formula	symmetry	system	theory	result	experiment
trigonal ZrSrP2O8	P-3m1	-	HSE06	lowest optical-branch frequency at the BZ center (negative for an imaginary mode) -54.17 cm-1	-
orthorhombic TiMo2Si3	Amm2	-	MACE-MPA-0 (machine-learned potential)	lowest optical-branch frequency at the BZ center (negative for an imaginary mode) 104.0 cm-1	-
Y6InSnC2	Fm-3m	on the lattice of Y6SnGeC2	PBEsol	lowest optical-branch frequency at the BZ center (negative for an imaginary mode) 62.62 cm-1	-
C26H18Se2	P-1	at 0.5 GPa	r2SCAN+D3(BJ)	lowest optical-branch frequency at the BZ center (negative for an imaginary mode) 31.26 cm-1	-
orthorhombic Bi3PS2	Immm	-	LDA	lowest optical-branch frequency at the BZ center (negative for an imaginary mode) -51.32 cm-1	-
triclinic C6H2B2Cl2O4	P-1	under 6 GPa pressure	MACE-MPA-0+D3(BJ) (machine-learned potential)	lowest optical-branch frequency at the BZ center (negative for an imaginary mode) 92.47 cm-1	-
orthorhombic VNO2F6	Cmmm	-	vdW-DF2	lowest optical-branch frequency at the BZ center (negative for an imaginary mode) 26.57 cm-1	-
monoclinic Ca5B3O9F	Cm	under uniaxial strain of -0.75% in the [010] direction	r²SCAN	lowest optical-branch frequency at the BZ center (negative for an imaginary mode) 32.92 cm-1; mean high-frequency relative permittivity 2.790; long-wavelength index of refraction (isotropic average) 1.670	-
tetragonal Bi2OS2	P4/nmm	+3% equibiaxial strain in (001), other strain components zero	PET-MAD-S 1.6+D3(BJ) (machine-learned potential)	lowest optical-branch frequency at the BZ center (negative for an imaginary mode) -79.34 cm-1	-
monoclinic Na2CN2	C2/m	-	PBEsol	lowest optical-branch frequency at the BZ center (negative for an imaginary mode) 131.3 cm-1; mean high-frequency relative permittivity 2.786; long-wavelength index of refraction (isotropic average) 1.669	-
MoO3	P63	+1.2% biaxial strain in the (10-10) plane	PBEsol	lowest optical-branch frequency at the BZ center (negative for an imaginary mode) 150.2 cm-1; mean high-frequency relative permittivity 6.362; long-wavelength index of refraction (isotropic average) 2.522	unstrained MoO3 (Pnma): electronic permittivity = 5.7, refractive index = 2.3
monoclinic W2InScN6	Pm	under biaxial strain of -3% in the (100) plane	r²SCAN	lowest optical-branch frequency at the BZ center (negative for an imaginary mode) 60.51 cm-1	-
monoclinic Sb4S5	P21	-	rVV10	lowest optical-branch frequency at the BZ center (negative for an imaginary mode) 25.30 cm-1	-
cubic Pt3Ge	Pm-3m	using the Ni3Ge cell parameters	PBEsol	lowest optical-branch frequency at the BZ center (negative for an imaginary mode) 179.4 cm-1	-
rhombohedral BiTlSe2	R3m	-	LDA	lowest optical-branch frequency at the BZ center (negative for an imaginary mode) 46.44 cm-1	-
cubic V4NbHf	F-43m	-	HSE12s	lowest optical-branch frequency at the BZ center (negative for an imaginary mode) 134.7 cm-1	-
Mn4TlAl	Cmmm	-	PBEsol	lowest optical-branch frequency at the BZ center (negative for an imaginary mode) 116.4 cm-1	-
rhombohedral Al2Ga2As3Sb	R3m	-	r²SCAN	lowest optical-branch frequency at the BZ center (negative for an imaginary mode) 47.91 cm-1; directionally averaged lattice thermal conductivity κL at 300 K 29.36 W/(m·K); κL perpendicular to c at 300 K 35.01 W/(m·K); mean phonon thermal conductivity κph at 300 K, excluding phonon-isotope scattering 29.83 W/(m·K)	-
WMnFeAl	F-43m	-	LDA	lowest optical-branch frequency at the BZ center (negative for an imaginary mode) 189.1 cm-1	-
SnC2N2S2	P-1	-	rVV10	lowest optical-branch frequency at the BZ center (negative for an imaginary mode) 39.79 cm-1	-
trigonal LaH2I	P-3m1	+5.4% shear deformation between [11-20] and [0001]	r2SCAN+D3(BJ)	lowest optical-branch frequency at the BZ center (negative for an imaginary mode) 32.00 cm-1	-
tetragonal Ga2Mo3	P4/mbm	-	PBEsol	lowest optical-branch frequency at the BZ center (negative for an imaginary mode) 52.33 cm-1; spectral reflectance at 589 nm 48.86 %; refractive index at 589 nm 3.956; refractive index at 193 nm 1.504	-
rhombohedral AgCNS	R3m	-	PBEsol	lowest optical-branch frequency at the BZ center (negative for an imaginary mode) 67.15 cm-1; mean high-frequency relative permittivity 3.804; long-wavelength index of refraction (isotropic average) 1.950; ne − no 0.306	-
monoclinic Au5YBa2S6	C2/m	using the Ba2YAg5S6 cell parameters	PBEsol	lowest optical-branch frequency at the BZ center (negative for an imaginary mode) -26.30 cm-1	-